Simulation summary

CoMgPr₄ [F4̄3m] was studied in r2SCAN, where its electrons outside the atoms per formula unit equals 0.11.